DFT results

With r2SCAN with the coupling to phonons, we obtain for tetragonal In4As3S (I-42m) a Sommerfeld coefficient γ in r2SCAN, with any correction for spin-orbit coupling of 7.01 mJ/(mol K²).
Calculations on orthorhombic LaPd (Cmcm) with r2SCAN with the coupling to phonons yield a Sommerfeld coefficient γ in r2SCAN, with any correction for spin-orbit coupling of 4.74 mJ/(mol K²).
With Eliashberg theory (on r2SCAN's linear response, with PBEsol's spin-orbit correction), we obtain for orthorhombic Ni2PtB (Cmcm) a Sommerfeld coefficient γ in r2SCAN, with any correction for spin-orbit coupling of 5.97 mJ/(mol K²), a superconducting temperature by anisotropic Eliashberg theory in r2SCAN, with any correction for spin-orbit coupling of 0.0 K, an electron-phonon coupling λ of 0.252, a superconducting temperature by isotropic Eliashberg theory in r2SCAN, with any correction for spin-orbit coupling of 0.0 K, a product of λ and the phonons' mean square energy in r2SCAN, with any correction for spin-orbit coupling of 184 meV² and a logarithmic mean energy of the phonons that couple of 17.3 meV.
Calculations on orthorhombic Ti3AlN (Cmcm) with r2SCAN with the coupling to phonons yield a Sommerfeld coefficient γ in r2SCAN, with any correction for spin-orbit coupling of 8.52 mJ/(mol K²).
With r2SCAN with the coupling to phonons, we obtain for rhombohedral Sc2N (R-3m) a Sommerfeld coefficient γ in r2SCAN, with any correction for spin-orbit coupling of 7.33 mJ/(mol K²).
Calculations on hexagonal V3AlC2 (P63/mmc) with r2SCAN with the coupling to phonons yield a Sommerfeld coefficient γ in r2SCAN, with any correction for spin-orbit coupling of 8.26 mJ/(mol K²).
With r2SCAN with the coupling to phonons, we obtain for orthorhombic CuAl5 (Cmcm) (spin-orbit: if heavy) a Sommerfeld coefficient γ in r2SCAN, with any correction for spin-orbit coupling of 5.53 mJ/(mol K²).
With r2SCAN with the coupling to phonons, we obtain for cubic copper disulphide (Pa-3) (spin-orbit: if heavy) a Sommerfeld coefficient γ in r2SCAN, with any correction for spin-orbit coupling of 5.18 mJ/(mol K²).
Calculations on Hf4TaN4 (I4/m) with Eliashberg theory (on r2SCAN's linear response, with PBEsol's spin-orbit correction) yield a Sommerfeld coefficient γ in r2SCAN, with any correction for spin-orbit coupling of 8.80 mJ/(mol K²), a superconducting temperature by anisotropic Eliashberg theory in r2SCAN, with any correction for spin-orbit coupling of 1.5 K, an electron-phonon coupling λ of 0.48, a superconducting temperature by isotropic Eliashberg theory of 1.4 K, a London penetration depth without defects in r2SCAN, with any correction for spin-orbit coupling of 68 nm and a coherence length without defects in r2SCAN, with any correction for spin-orbit coupling of 301 nm.
Calculations on cubic In3S4 (Fd-3m) with r2SCAN with the coupling to phonons yield a Sommerfeld coefficient γ in r2SCAN, with any correction for spin-orbit coupling of 12.93 mJ/(mol K²).
Calculations on V11RuSi4 (I-42m) (spin-orbit: if heavy) with r2SCAN with the coupling to phonons yield a Sommerfeld coefficient γ in r2SCAN, with any correction for spin-orbit coupling of 73.38 mJ/(mol K²).
Calculations on hexagonal Ti3GaC2 (P63/mmc) with r2SCAN with the coupling to phonons yield a Sommerfeld coefficient γ in r2SCAN, with any correction for spin-orbit coupling of 4.82 mJ/(mol K²).
With r2SCAN with the coupling to phonons, we obtain for hexagonal Ti3Rh2In3 (P-62m) a Sommerfeld coefficient γ in r2SCAN, with any correction for spin-orbit coupling of 9.45 mJ/(mol K²).
With Eliashberg theory (on r2SCAN's linear response, with PBEsol's spin-orbit correction), we obtain for orthorhombic V2WCr (Immm) a Sommerfeld coefficient γ in r2SCAN, with any correction for spin-orbit coupling of 14.23 mJ/(mol K²), a superconducting temperature by anisotropic Eliashberg theory in r2SCAN, with any correction for spin-orbit coupling of 2.1 K, an electron-phonon coupling λ in r2SCAN, with any correction for spin-orbit coupling of 0.53, a superconducting temperature by isotropic Eliashberg theory in r2SCAN, with any correction for spin-orbit coupling of 2.0 K, a London penetration depth without defects in r2SCAN, with any correction for spin-orbit coupling of 40 nm and a coherence length without defects in r2SCAN, with any correction for spin-orbit coupling of 198 nm.
With Eliashberg theory (on r2SCAN's linear response, with PBEsol's spin-orbit correction), we obtain for YHg3 (P63/mmc) a Sommerfeld coefficient γ in r2SCAN, with any correction for spin-orbit coupling of 8.05 mJ/(mol K²), a superconducting temperature by anisotropic Eliashberg theory in r2SCAN, with any correction for spin-orbit coupling of 2.0 K, an electron-phonon coupling λ of 0.73, a superconducting temperature by isotropic Eliashberg theory in r2SCAN, with any correction for spin-orbit coupling of 2.0 K, a London penetration depth without defects in r2SCAN, with any correction for spin-orbit coupling of 53 nm and a coherence length without defects in r2SCAN, with any correction for spin-orbit coupling of 255 nm.
Calculations on TiTe4 (P4/mcc) with Eliashberg theory (on r2SCAN's linear response, with PBEsol's spin-orbit correction) yield a Sommerfeld coefficient γ in r2SCAN, with any correction for spin-orbit coupling of 6.29 mJ/(mol K²), a superconducting temperature by anisotropic Eliashberg theory in r2SCAN, with any correction for spin-orbit coupling of 0.0 K, an electron-phonon coupling λ of 0.38, a superconducting temperature by isotropic Eliashberg theory of 0.0 K, a product of λ and the phonons' mean square energy in r2SCAN, with any correction for spin-orbit coupling of 78 meV² and a logarithmic mean energy of the phonons that couple in r2SCAN, with any correction for spin-orbit coupling of 10.1 meV.
With Eliashberg theory (on r2SCAN's linear response, with PBEsol's spin-orbit correction), we obtain for orthorhombic Y3ThBi4 (Cmmm) a Sommerfeld coefficient γ in r2SCAN, with any correction for spin-orbit coupling of 7.39 mJ/(mol K²), a superconducting temperature by anisotropic Eliashberg theory in r2SCAN, with any correction for spin-orbit coupling of 0.0 K, an electron-phonon coupling λ of 0.19, a superconducting temperature by isotropic Eliashberg theory of 0.0 K, a product of λ and the phonons' mean square energy in r2SCAN, with any correction for spin-orbit coupling of 34 meV² and a logarithmic mean energy of the phonons that couple in r2SCAN, with any correction for spin-orbit coupling of 11.5 meV.